Q: What does r2SCAN give for Ti3N2H (R3m)?
A: The volume of the unit cell (hexagonal axes) is 172.1 Å³ and the number of formula units Z is 3.

Task: estimate the r2SCAN+U result for CsCrVF₆ (Imma).
Answer: volume of the unit cell (36 atoms) 568.4 Å³ and volume per atom 15.79 Å³

Task: estimate the r2SCAN result for Cu₂Te₂Se (P1̄).
Answer: volume of the unit cell (10 atoms) 243.8 Å³

Q: What does HSE06 give for AgAlS2 (Pmc21)?
A: The volume of the unit cell is 171.4 Å³ and the number of formula units Z is 2.

Task: estimate the r2SCAN result for VCrSi4 (P2).
Answer: volume of the unit cell 217.6 Å³ and number of atoms in the cell 18

Task: estimate the PBEsol result for ScInAl2N4 (I-4).
Answer: volume of the unit cell (16 atoms) 199.3 Å³

Task: estimate the r2SCAN result for K₂PtSiS₄ (I4/mcm).
Answer: volume of the unit cell (Z = 4) 741.1 Å³ and volume per atom 23.16 Å³

Q: What does r2SCAN+D4 give for Hf₃Te₂ (I4/mmm)?
A: The volume of the unit cell is 251.8 Å³, the number of formula units Z is 2 and the volume per atom is 25.18 Å³.

Q: What does MACE-MPA-0 (machine-learned potential) give for Ba₇SrS₈ (P6̄m2)?
A: The volume of the unit cell is 526.1 Å³ and the number of formula units Z is 1.

Task: estimate the r2SCAN result for La₂CuZn₃Al₄ (P4̄m2).
Answer: volume of the unit cell 196.1 Å³, number of atoms in the cell 10 and volume per atom 19.61 Å³

Q: What does r2SCAN give for PtAu3 (P4/mmm)?
A: The volume of the unit cell (4 atoms) is 67.63 Å³.

Task: estimate the r2SCAN+rVV10 result for GaCrS3 (P3c1).
Answer: volume of the unit cell (Z = 14) 1390 Å³ and volume per atom 19.86 Å³

Q: What does r2SCAN give for tetragonal bilayer strontium ruthenate?
A: The volume of the unit cell (Z = 2) is 315.0 Å³.

Task: estimate the r2SCAN+D3(BJ) result for WPd₂ (Immm).
Answer: volume of the unit cell 87.75 Å³ and number of formula units Z 2

Q: What does PBE give for RhCuAl₂ (P4/mmm)?
A: The volume of the unit cell (Z = 1) is 54.24 Å³ and the volume per atom is 13.56 Å³.

Task: estimate the PBE result for ordered Ba₀.₂₅Sr₀.₇₅Pb (Cm).
Answer: volume of the unit cell (16 atoms) 618.8 Å³